Simulation summary

When tetragonal LaNi2Ge2 (I4/mmm) is calculated with DFT (PBEsol), the cell volume (Z = 2) is 168.8 Å³.